Nb3O7F (Pnma) | r²SCAN | hole mass along the b-axis: 1.3 m_e | hole mass parallel to the c-axis: 9.8 m_e | hole eff. mass (a direction): 24 m_e
Fe4Ni15Ru (P4/mmm) | r²SCAN | heat of formation: -0.1 eV atom⁻¹
Sc6Pt13In4 (Im-3m) | r²SCAN | In 5p PDOS per atom integrated over occupied states: 2.3 | centroid of the occupied In 5p PDOS (EF = 0): -4.22 eV
MnPtSe2S2 (P2/m), 4 + 4 superlattice | r²SCAN+rVV10 | heat of formation: -0.6 eV atom⁻¹
ErNiAl4 (Cmcm) | r²SCAN | average formation energy E_f for a vacancy set: 1.35 eV
TiNb2C3 (Immm), (010) face | r²SCAN | surface energy σ: 1.7 J/m^2
AgNi5 (Pmmm) | optB88-vdW | total magnetic moment per atom: 0.4 μB/atom
Cs3Na2NpCl9 (P-3m1) | r²SCAN+rVV10 | n-type DOS effective mass: 7.8 m_e | electron effective density of states (Nc) at 300 K: 5.5e+20 cm^-3 | ΔE to next CB (same spin): 0.00 eV | energy separation to the opposite-spin conduction band minimum: 0.50 eV | hole effective mass: 3.8 m_e | mdh*: 8.9 m_e
NbW4 (C2/m), (100) face, 19.4 Å film | HSE | density of states within about 0.2 eV of the Fermi energy: 0.374 states/eV per atom
bilayer graphene | r²SCAN+rVV10 (remark: this method failed a lab check: work of separation) | work of separation: 0.316 J/m^2
GdZrB4 (P6/mmm) | r²SCAN | ρ: 7.15 g cm⁻³ | E_compound − E_competing phases: 18 meV atom⁻¹ | E_coh: 6.55 eV atom⁻¹ | density of states at the Fermi energy: 0.21 per eV per atom
AgCd3Br8 (C2/m) | r²SCAN+rVV10 | average Bader volume of Ag: 17.7 Å^3 | average Bader volume of Cd: 16.8 Å^3 | average Bader volume of Br: 33.8 Å^3
Ni3Rh3Cu (P6_3/m) | r²SCAN | heat of formation: 0.1 eV atom⁻¹
VN (I4_1md) | HSE06 + spin-orbit coupling | intrinsic thermopower at 300 K: 305 μV/K | intrinsic thermopower at 600 K: 159 μV/K | intrinsic thermopower at 900 K: 111 μV/K
V3B2 on Ga2AsP(001) | r²SCAN with HSE06 band edges (remark: this method failed its lab check) | n-SBH: 0.85 eV | p-SBH: 0.96 eV
Nb2TaMo4 (R3m) | SevenNet-l3i5 (machine-learned potential) | elastic constant C44: 43.06 GPa | Voigt-Reuss-Hill Poisson ratio ν_VRH: 0.420 | longitudinal wave velocity of the polycrystalline aggregate: 5.184 km/s | S-wave velocity of the polycrystalline material: 1.925 km/s | elastic Debye temperature θD: 253.9 K
Mg2GeS4 (Pnma), point defect Fe_Mg, site 4a at 0 0 0, in the growth that favours it most | r²SCAN with HSE06 band edges | midgap formation energy: 0.22 eV
BaSiN2(010) [Cmce]/ZnS(110) [F-43m] stack | r²SCAN+rVV10 | work of separation: 0.335 J/m^2 | smallest cross-interface atomic separation: 3.37 Å | interface dipole: -1.92 eV
CsTa3O6(SeO3)2 (P-3m1), Ta vacancy, site 2d at 1/3 2/3 0.3, in the growth that favours it most | r²SCAN with HSE06 band edges | ΔEf(q = 0) with the Fermi energy at the VBM: 5.90 eV | ΔEf(q = -1) with the Fermi energy at the VBM: 8.06 eV | ΔEf(q = -3) with the Fermi energy at the VBM: 11.48 eV | ΔEf(q = -4) with the Fermi energy at the VBM: 13.38 eV | ΔEf(q = -5) with the Fermi energy at the VBM: 14.30 eV
Y2MnInC (P4/mmm) | r²SCAN | ρ × λ (worst axis): 26.6 ×10⁻¹⁶ Ω m²
AuGa4S7 (Pmn2_1) | r²SCAN+rVV10 shifted to the HSE06 gap | RI at 589 nm (along a): 1.67 | index of refraction along b at a wavelength of 589 nm: 2.40 | refractive index nc at 589 nm: 2.31
ScCoSb (F-43m) | r²SCAN | AFM ordering temperature (TN): 77 K | molecular-field ordering temperature: 111 K
CsLi2Cd2F7 (Imm2) | r²SCAN | electron mass parallel to the a-axis: 0.48 m_e | me* along c: 0.48 m_e | electron effective mass along b: 0.59 m_e
Bi8TiF6 (P1) | HSE | theoretical band gap: 0.9 eV
LaYTe2 (R-3m) | r²SCAN+rVV10 | C_abs/V of a small sphere in water (400–700 nm): 24 μm²/μm³ | C_abs/V of a small sphere in water (700–1350 nm): 20 μm²/μm³
Ag7PSe6 (P2_13) | r²SCAN | energy separation ΔE to the next valence band: 0.00 eV
PbHg2F6 (P321) | G₀W₀@r²SCAN | minimum direct gap from r²SCAN-based G₀W₀: 4.78 eV | difference between the direct and fundamental band gaps (G0W0 from r2SCAN): 1.05 eV
BiTeCl/MoTe2 van der Waals heterostructure | r²SCAN+rVV10 (remark: unreliable, as it has next to no gap) | interface binding energy: 12.07 meV Å⁻² | interlayer distance: 3.528 Å | interface dipole: 0.066 eV
Mo4AuGeC2 (P-6m2) | MACE-MPA-0 (machine-learned potential) | atomic volume: 13 Å^3/atom
Si2S3Se (Fmm2), at 12 GPa | HSE06+D3(BJ) | atomic volume: 15 Å^3/atom
rock salt BaSe (Fm-3m) | r²SCAN+rVV10 | energy above the convex hull: 0.0 meV atom⁻¹ | E_coh: 4.86 eV atom⁻¹ | ρ: 4.98 g cm⁻³; vs experiment: cohesive energy 800 kJ/mol (heats of formation), density 5.02 g/cm³ (cubic, 298 K)
C30H28Cu2N6O12 (P-1) | r²SCAN+rVV10 | heat of formation: -0.4 eV atom⁻¹